First-principles data

InMoF6 (#74)
functional: DFT (PBEsol)
largest atomic moment: 1.60 μB
magnetisation: 0.00 T
lead of parallel spins over the best other order: -35 meV per magnetic atom

Ir2VGa (#139)
functional: r2SCAN meta-GGA
remark: the magnetic order is undecided
largest atomic moment: 0.29 μB
magnetisation: 0.06 T
size of the spin polarisation at Fermi level: 60 %
lead of parallel spins over the best other order: 1 meV per magnetic atom

CsCoF4 (#123)
functional: r2SCAN+U
largest atomic moment: 3.08 μB
magnetisation: 0.00 T
lead of parallel spins over the best other order: -127.8 meV per magnetic atom

Ba2CoSbO6 (#99)
functional: r2SCAN meta-GGA
largest atomic moment: 2.73 μB
magnetisation: 0.00 T
lead of parallel spins over the best other order: -134 meV per magnetic atom

CsFeGeO4 (#9)
functional: r2SCAN+U
largest atomic moment: 3.68 μB
magnetisation: 0.00 T
lead of parallel spins over the best other order: -212 meV per magnetic atom

CuMn2O4 (#74)
functional: r2SCAN meta-GGA
largest atomic moment: 3.84 μB
magnetisation: 1.10 T
lead of parallel spins over the best other order: 7 meV per magnetic atom

K3NaRu2O8 (#164)
functional: r2SCAN meta-GGA
largest atomic moment: 0.79 μB
magnetisation: 0.00 T

MnNiGa3 (#156)
functional: r2SCAN meta-GGA
largest atomic moment: 3.35 μB
magnetisation: 0.52 T
size of the spin polarisation at Fermi level: 46 %
lead of parallel spins over the best other order: 16 meV per magnetic atom